Simulation summary

PET-MAD-S 1.6 (machine-learned potential) run on Rb₂SeCl₄IBr [I4mm] finished: bulk modulus K = 13 GPa
LDA run on ordered Zr₀.₅Ti₃.₅CN [Imm2] finished: calculated E_gap = 0.0 eV